formula  space group  theory  remark  net magnetic moment per formula unit [μB]
Mg2CoTa2O8  C2/c, no. 15  r²SCAN  -  3.00
TiCrFe2S4  P2/m, no. 10  RPBE  doubtful; another spin order may be lower  8.03
Ti2Rh5Al  Pbam, no. 55  GGA-PBEsol  -  0.00
La2Hf2O7  Cmc2_1, no. 36  r²SCAN  -  0.00
CdMn2SnO6  R3, no. 146  mBEEF  -  8.0
PtAlNbO6  Pna2_1, no. 33  r²SCAN  -  0.00
GaAl2Te3  C2/m, no. 12  r2SCAN+rVV10  -  0.00
FeRuIr4  P2/m  r²SCAN  another spin order may be lower  3.08
MoGaGe  Fdd2, no. 43  r²SCAN  -  0.00
SrTh2PN5  I4/mcm  r²SCAN  -  0.00
LuPdIn  P-62m, no. 189  r²SCAN  -  0.00
LaYW2N6  Pc  r2SCANh  -  0.00